First-principles data

| Crystal | Symmetry | Method | R(450 nm) [%] | R(550 nm) [%] | R(633 nm) [%] | R(650 nm) [%] |
|---|---|---|---|---|---|---|
| Ti8Al2C3N3 | P-3m1 | r²SCAN | 48 | 54 | 60 | 60 |
| MoRh4Zn3 | P4/mmm | r²SCAN | 64 | 61 | 58 | 58 |
| Sc3Au2Al3 | P-62m | r²SCAN | 54 | 56 | 57 | 57 |
| HfNb5Mo4 | P4/mmm | r²SCAN | 58 | 59 | 59 | 59 |
| TiTaC | C2/m | r²SCAN | 44 | 45 | 46 | 47 |
| ZrNiIn | P-62m | r²SCAN | 54 | 57 | 58 | 58 |
| Ag3SiS4 | Pmn21 | r²SCAN | 17 | 12 | 11 | 10 |
| Sc6GeAs3P2 | C2/m | r²SCAN | 39 | 40 | 39 | 38 |
| TaRhAl2 | P4/mmm | r²SCAN | 52 | 56 | 56 | 56 |
| Mg2Pt3Zn | P-3m1 | r²SCAN | 54 | 60 | 65 | 66 |
| CaYCuAs2 | P63mc | r²SCAN | 38 | 53 | 51 | 51 |
| Co3Pt | Pmm2 | r²SCAN | 67 | 69 | 69 | 69 |